RbPbCo<sub>2</sub>Cl<sub>8</sub> (R-3) / r²SCAN+U+rVV10 / EFG tensor eigenvalue V<sub>zz</sub> for Rb 0.06 ×10²¹ V/m² / abs(C<sub>Q</sub>) for Rb 0.184 MHz / highest ν<sub>NQR</sub>(Rb) 0.093 MHz / EFG tensor eigenvalue V<sub>zz</sub> for Pb -0.62 ×10²¹ V/m² / asymmetry parameter of the electric field gradient at Pb 0.04